DFT results

DFT (r2SCAN) run on tetragonal La₂Zn₂In in P4/mbm finished: DOS at the Fermi level = 0.85 per eV per atom
DFT (r2SCAN) run on orthorhombic Au₇In₂Bi in Cmmm finished: DOS at the Fermi level = 0.33 per eV per atom
DFT (r2SCAN) run on Ce2Tc2Si2C in C2/m finished: DOS at the Fermi level = 0.77 per eV per atom
DFT (r2SCAN) run on Fe2GaAl in I4/mmm finished: DOS at the Fermi level = 0.38 per eV per atom
DFT (r2SCAN) run on monoclinic Zr₂Cr₃Mn in C2/m finished: DOS at the Fermi level = 0.68 per eV per atom
DFT (r2SCAN) run on tetragonal YPd₃Ga₄ in P4/mmm finished: DOS at the Fermi level = 0.46 per eV per atom
DFT (r2SCAN) run on monoclinic Sc₂Nb₃Ge₄ in P2₁/c finished: DOS at the Fermi level = 0.43 per eV per atom
DFT (r2SCAN) run on ScMn6As4 in P-6m2 finished: DOS at the Fermi level = 0.47 per eV per atom
DFT (r2SCAN) run on hexagonal Hf₄AlC₂N in P6₃/mmc finished: DOS at the Fermi level = 0.37 per eV per atom
DFT (r2SCAN) run on monoclinic Mg₃AgBi in P2₁/m finished: DOS at the Fermi level = 0.33 per eV per atom
DFT (r2SCAN) run on La4Rh2Ag5 in P2/m finished: DOS at the Fermi level = 0.47 per eV per atom
DFT (r2SCAN) run on Ca3PtAl3Ge2 in P-62m finished: DOS at the Fermi level = 0.31 per eV per atom
DFT (r2SCAN) run on rhombohedral Hf₅N₄ in R3̄m finished: DOS at the Fermi level = 0.46 per eV per atom
DFT (r2SCAN) run on trigonal FePd₇Cu₄ in P3̄m1 finished: DOS at the Fermi level = 0.46 per eV per atom
DFT (r2SCAN) run on tetragonal HoCo₂B₂ in I4/mmm finished: DOS at the Fermi level = 0.29 per eV per atom
DFT (r2SCAN) run on hexagonal Ti₂Mn₁₂P₇ in P6̄ finished: DOS at the Fermi level = 0.58 per eV per atom
DFT (r2SCAN) run on orthorhombic Ca₃MgPt₃ in Cmcm finished: DOS at the Fermi level = 0.35 per eV per atom
DFT (r2SCAN) run on tetragonal Y₂ZnGa₅ in I4mm finished: DOS at the Fermi level = 0.29 per eV per atom
DFT (r2SCAN) run on monoclinic Y₆C₃Cl₅ in C2/m finished: DOS at the Fermi level = 0.16 per eV per atom
DFT (r2SCAN) run on monoclinic Tm₃FeSi₃ in C2/m finished: DOS at the Fermi level = 0.45 per eV per atom
DFT (r2SCAN) run on ScMgZn6 in Amm2 finished: DOS at the Fermi level = 0.38 per eV per atom
DFT (r2SCAN) run on Sc7Ir2S2 in Imm2 finished: DOS at the Fermi level = 0.51 per eV per atom
DFT (r2SCAN) run on tetragonal Sc₅Zr₄ in I4/mmm finished: DOS at the Fermi level = 1.18 per eV per atom
DFT (r2SCAN) run on triclinic Cu₁₃As₂ in P1̄ finished: DOS at the Fermi level = 0.28 per eV per atom
DFT (r2SCAN) run on tetragonal YGaSn in I4₁md finished: DOS at the Fermi level = 0.41 per eV per atom
DFT (r2SCAN) run on tetragonal Y₄ZrAl₅ in P4/mmm finished: DOS at the Fermi level = 0.37 per eV per atom
DFT (r2SCAN) run on monoclinic Pt₈B₂P in C2/m finished: DOS at the Fermi level = 0.41 per eV per atom
DFT (r2SCAN) run on Ca3PtSn3 in C2/m finished: DOS at the Fermi level = 0.29 per eV per atom
DFT (r2SCAN) run on tetragonal Y₂MgPt₄Zn₃ in P4̄m2 finished: DOS at the Fermi level = 0.43 per eV per atom
DFT (r2SCAN) run on monoclinic Zr₂CoNi₆ in C2/m finished: DOS at the Fermi level = 0.82 per eV per atom
r2SCAN+rVV10 run on BaCa3Pd in I4mm finished: DOS at the Fermi level = 0.74 per eV per atom
DFT (r2SCAN) run on La2AuZn4Al3 in P-4m2 finished: DOS at the Fermi level = 0.37 per eV per atom